{"compound": "LaV3O9", "space_group": "P21/m", "method": "r2SCAN", "cell volume per atom [Å^3/atom]": 13.3}